First-principles data

monoclinic Sr3Pm2PuN6 (C2/m, no. 12) was studied in r2SCAN meta-GGA, where its total moment (4f moments not included) equals 2 μB per formula unit and its magnetisation excluding the 4f contribution equals 0.12 T.

Within r2SCAN meta-GGA, Sm3Co2Ge3 (Cmcm) is found to have a total moment (4f moments not included) of 0.00 μB per formula unit.

monoclinic BaErFe4O7 (C2, no. 5) was studied in r2SCAN+U, where its total moment (4f moments not included) equals 0.00 μB per formula unit.

Within r2SCAN meta-GGA, hexagonal Nd3NiGaSe7 (P63, no. 173) is found to have a total moment (4f moments not included) of 0.00 μB per formula unit.